orthorhombic Cs3 F2 H4 Na3 (Amm2); DFT (r2SCAN); volume of the conventional unit cell 553.6 Å³; number of atoms in the cell 24; volume per atom 23.07 Å³
tetragonal B1 Cr2 (I4/mcm); rMS-RPBEl; unit cell volume 110.9 Å³; number of formula units Z 4
L12 TaRh₃; optB88-vdW; unit cell volume 58.88 Å³; number of formula units Z 1; volume per atom 14.72 Å³
rhombohedral Be2 Mg2 Te5 Zn1 (R3m); DFT (r2SCAN); cell volume (hexagonal axes) 689.6 Å³; number of atoms in the cell 30
tetragonal Ag1 In3 Mg4 (P4/mmm); DFT (r2SCAN); cell volume 172.7 Å³; number of formula units Z 1
monoclinic Nb1 Si4 Ti1 (C2/m); hybrid DFT (HSE06); volume of the conventional unit cell (Z = 2) 170.9 Å³
Ti4Ni2O (Fd-3m); DFT (r2SCAN); unit-cell volume 1437 Å³; number of atoms in the cell 112
cubic Cs2 I6 Li1 Sc1 (Fm3̄m); r2SCAN+rVV10; unit cell volume (40 atoms) 1579 Å³; volume per atom 39.48 Å³
tetragonal Ge1 Se1 Ti1 (P4/nmm); DFT (PBEsol); unit cell volume 99.54 Å³; number of atoms in the cell 6; volume per atom 16.59 Å³
hexagonal Ga2 O3 (P6₃/mmc); DFT (r2SCAN); volume of the conventional unit cell 102.6 Å³; number of atoms in the cell 10; volume per atom 10.26 Å³
Zr3Cu4Si2 (P-62m); optB88-vdW; volume of the conventional unit cell 140.9 Å³; number of formula units Z 1; volume per atom 15.66 Å³
Bi2TeBr (R-3m); r2SCAN+rVV10; conventional cell volume (hexagonal axes, Z = 6) 859.0 Å³
ZnIn2S4 (P-42m); PET-OMat-S (machine-learned potential); cell volume 173.3 Å³; number of formula units Z 1
cubic Cu1 Ni2 Zn1 (Fm3̄m); MACE-MPA-0 (machine-learned potential); volume of the unit cell (Z = 4) 188.4 Å³
thiospinel MnCr₂S₄; vdW-DF2; volume of the unit cell 1094 Å³; number of formula units Z 8; volume per atom 19.54 Å³
rhombohedral Mg2 Mn3 O8 (R3m); r2SCAN+U; unit cell volume (hexagonal axes, Z = 3) 418.5 Å³; volume per atom 10.73 Å³